Calculated properties

Q: What does PBE give for Cu2YBS4 (space group I-42m, tetragonal)?
A: The cell volume is 265.6 Å³ and the number of formula units Z is 2.